Calculated properties

Calculations on Cs₂CuGaI₆ (space group Imm2) with r2SCAN+rVV10 yield a magnetic moment per formula unit of 0.00 μB.
Calculations on Mg3Al2S6 (space group R3) with r2SCAN+rVV10 yield a magnetic moment per formula unit of 0.00 μB.
With DFT-r2SCAN, we obtain for Ce₂AlSi₃ (space group Imm2) a magnetic moment per formula unit of 0.00 μB.
With r2SCAN+rVV10, we obtain for Cs₃CaCe₃S₈ (space group R-3m) a magnetic moment per formula unit of 0.00 μB.
With DFT-r2SCAN, we obtain for SnGeS₂ (space group R3m) a magnetic moment per formula unit of 0.00 μB.
Calculations on Tl2In32Se15S31 (space group Pm) with DFT-HSE06 yield a magnetic moment per formula unit of 0.00 μB.
Calculations on HfNb2Cu (space group P42/mmc) with DFT-r2SCAN yield a magnetic moment per formula unit of 0.00 μB.
With DFT-HSE06, we obtain for V₃CrSe₈ (space group R-3m) (remark: doubtful: the cells may be in different spin or electronic states, so their differences needn't come from the stated change) a magnetic moment per formula unit of 5.45 μB.
With r2SCAN+rVV10, we obtain for BaLa3Sb2 (space group P4/nmm) (remark: the magnetic order is undecided) a magnetic moment per formula unit of 2.14 μB.
With DFT-r2SCAN, we obtain for neptunium disilicide (space group I4₁/amd) a magnetic moment per formula unit of 0.00 μB.
Calculations on SrMg2As2 (space group P-3m1) with DFT-r2SCAN yield a magnetic moment per formula unit of 0.00 μB.
Calculations on CaY₂Te₄ (space group C2/m) with r2SCAN+rVV10 yield a magnetic moment per formula unit of 0.00 μB.
Calculations on Eu₂ZnGe₂OS₆ (space group P-42₁m) with optB88-vdW (remark: in its own antiferromagnetic order) yield a magnetic moment per formula unit of 0.00 μB.
Calculations on Tl2NpF6 (space group Cmcm) with DFT-r2SCAN yield a magnetic moment per formula unit of 0.00 μB.
Calculations on Ba9Zr8SnO27 (space group P-31m) with DFT-r2SCAN yield a magnetic moment per formula unit of 0.00 μB.
With r2SCANh, we obtain for Sr₂MgGe₂O₇ melilite a magnetic moment per formula unit of 0.00 μB.